First-principles data

r2SCAN+D3(BJ)-ATM gives Cd3IrAu2 (P4/mmm) a DOS within ~0.2 eV of EF of 0.344 states/eV per atom.
SCAN+rVV10 gives SrMg2SnSi (I4mm) (remark: doubtful) a DOS within ~0.2 eV of EF of 0.313 states/eV per atom.
DFT-r2SCAN predicts that NbTi3 (I4/mmm) has a DOS within ~0.2 eV of EF of 1.506 states/eV per atom, a Fermi velocity averaged over the Fermi surface of 2.553 10⁵ m/s, a polycrystalline shear modulus in the Voigt-Reuss-Hill approximation of 25.21 GPa, a modulus of elasticity (Hill average) of 70.76 GPa, a second-order elastic constant C11 of 125.3 GPa and a second-order elastic constant C12 of 114.3 GPa.
DFT-HSE06 predicts that Hf3ScP4 (P3m1) has a DOS within ~0.2 eV of EF of 0.280 states/eV per atom.
PBEsol+SOC gives LaMn2GeSi (I4mm) (biaxially strained by +1.5% in the (001) plane) a DOS within ~0.2 eV of EF of 0.633 states/eV per atom, a maximum site-projected spin moment of 1.907 μB and a maximum absolute m_orb over all atomic sites of 0.029 μB.
BLYP predicts that Mg2ScCu (I4/mmm) has a DOS within ~0.2 eV of EF of 0.793 states/eV per atom.
DFT (LDA) predicts that LaAgMgGa4 (P4/mmm) has a DOS within ~0.2 eV of EF of 0.411 states/eV per atom.
vdW-DF predicts that a (110) film of CaScAu4 (about 10 Å thick) has a DOS within ~0.2 eV of EF of 0.575 states/eV per atom.
DFT-HSE06 gives the (100) facet of WPt5 (Cmmm) (film thickness 5.8 Å) a DOS within ~0.2 eV of EF of 0.577 states/eV per atom.
mBEEF gives Ba2RuPbS6 (P4/mmm) (under 1 GPa) a DOS within ~0.2 eV of EF of 0.394 states/eV per atom and a maximum site-projected spin moment of 2.007 μB.
DFT-HSE06 gives Zr3Rh (Pm-3n) a DOS within ~0.2 eV of EF of 0.827 states/eV per atom.
DFT-HSE06 gives Au3Ag2In (P-6m2) (+0.75% shear strain between [11-20] and [0001]) a DOS within ~0.2 eV of EF of 0.225 states/eV per atom, an E_strained − E_unstrained of 0.046 meV/atom and a shearing stress (τ) of 0.129 GPa.
WC gives La2PTe (P4/mmm) a DOS within ~0.2 eV of EF of 0.390 states/eV per atom and a Fermi velocity averaged over the Fermi surface of 6.667 10⁵ m/s.
HSEsol predicts that the (001) facet of CaIrIn4 (Pmma) (film thickness 14.9 Å) (remark: doubtful) has a DOS within ~0.2 eV of EF of 0.443 states/eV per atom.
MS-B86bl predicts that Mn2PdGe (P4/mmm) has a DOS within ~0.2 eV of EF of 0.672 states/eV per atom, a Fermi velocity averaged over the Fermi surface of 4.110 10⁵ m/s, a spin polarization near the Fermi level of -12.94 % and a maximum site-projected spin moment of 3.801 μB.
r2SCAN+SOC gives the (11-20) surface of WTi2VC4 (R3m) (4.5 Å film) a DOS within ~0.2 eV of EF of 0.513 states/eV per atom.
HSE03 gives WC-type MoP (biaxially strained by -1.5% in the (11-20) plane) a DOS within ~0.2 eV of EF of 0.315 states/eV per atom, a Fermi velocity averaged over the Fermi surface of 7.340 10⁵ m/s, an E_strained − E_unstrained of 10.77 meV/atom and a mean biaxial stress (tension positive) of -8.191 GPa.
DFT (LDA) gives Ti2Pt3Ga (P4/mmm) (remark: doubtful) a DOS within ~0.2 eV of EF of 0.999 states/eV per atom.
DFT-HSE06 predicts that Rh2Cu (I4/mmm) has a DOS within ~0.2 eV of EF of 0.892 states/eV per atom and a Fermi velocity averaged over the Fermi surface of 4.147 10⁵ m/s.
DFT-r2SCAN gives PdAl2 (Fm-3m) a DOS within ~0.2 eV of EF of 0.365 states/eV per atom and a Fermi velocity averaged over the Fermi surface of 11.14 10⁵ m/s.
DFT-PBEsol predicts that YCoSi2 (Cmcm) (at the lattice parameters of LaCoSi2) has a DOS within ~0.2 eV of EF of 0.514 states/eV per atom, a spin polarization near the Fermi level of 22.45 % and a maximum site-projected spin moment of 0.465 μB.
HISS gives the (010) facet of V2FePt3 (Cmmm) (film thickness 5.7 Å) (remark: not the ground state) a DOS within ~0.2 eV of EF of 0.388 states/eV per atom, a spin polarization near the Fermi level of 2.80 % and a maximum site-projected spin moment of 3.529 μB.
DFT-HSE06 gives the (11-20) facet of CaPdAgZn (R3m) (film thickness 8.8 Å) a DOS within ~0.2 eV of EF of 0.383 states/eV per atom.
vdW-DF3-opt1 gives 1T-TiSe2 (P-3m1) (+1.5% uniaxial strain along [1-100]) a DOS within ~0.2 eV of EF of 0.312 states/eV per atom and a Fermi velocity averaged over the Fermi surface of 3.297 10⁵ m/s.
DFT-r2SCAN gives BaMn2PAs (I4mm) a DOS within ~0.2 eV of EF of 0.604 states/eV per atom, a spin polarization near the Fermi level of -18.58 % and a maximum site-projected spin moment of 2.424 μB.
DFT-PBEsol gives Nb2GeAs3 (P-4m2) a DOS within ~0.2 eV of EF of 0.281 states/eV per atom, a polycrystalline shear modulus in the Voigt-Reuss-Hill approximation of 76.85 GPa, a modulus of elasticity (Hill average) of 196.6 GPa, a second-order elastic constant C11 of 213.7 GPa, a second-order elastic constant C12 of 128.7 GPa and a second-order elastic constant C13 of 88.38 GPa.
HSEsol predicts that Mg2HfAl (P4/mmm) has a DOS within ~0.2 eV of EF of 0.323 states/eV per atom and a Fermi velocity averaged over the Fermi surface of 6.676 10⁵ m/s.
DFT-PBEsol gives Ga3BNSb3 (Amm2) a DOS within ~0.2 eV of EF of 0.205 states/eV per atom, a polycrystalline shear modulus in the Voigt-Reuss-Hill approximation of 36.58 GPa, a modulus of elasticity (Hill average) of 93.97 GPa, a ν (Hill average) of 0.285, a longitudinal sound velocity vl (polycrystalline) of 4.518 km/s and a polycrystalline transverse sound velocity of 2.479 km/s.
DFT-HSE06 gives the (11-20) facet of Ti4GaC2S (P-6m2) (film thickness 7.8 Å) a DOS within ~0.2 eV of EF of 0.373 states/eV per atom.
DFT-PBEsol predicts that HfNbGaC (P-6m2) has a DOS within ~0.2 eV of EF of 0.298 states/eV per atom, a polycrystalline shear modulus in the Voigt-Reuss-Hill approximation of 108.4 GPa, a modulus of elasticity (Hill average) of 269.2 GPa, a second-order elastic constant C11 of 311.2 GPa, a second-order elastic constant C12 of 103.6 GPa and a second-order elastic constant C13 of 114.6 GPa.
OFR2 gives BaPtZn (P6_3/mmc) a DOS within ~0.2 eV of EF of 0.433 states/eV per atom.
DFT-r2SCAN gives the (110) facet of Heusler HfPd2Sn (film thickness 11.5 Å) a DOS within ~0.2 eV of EF of 0.566 states/eV per atom.